| Crystal | Space group | Case | Functional | Remark | E_vac − E_VBM [eV] |
|---|---|---|---|---|---|
| orthorhombic Ho3GaS6 | Cmc21, no. 36 | (110)-oriented surface, terminated by S over Ho, from the bulk band edges | HSE06 | 4f levels left out | 6.33 |
| HfO2 | P42/nmc | (100) surface, 5.3 Å film | r²SCAN | doubtful: the cell's symmetry or starting geometry may have kept it from a lower structure | 4.92 |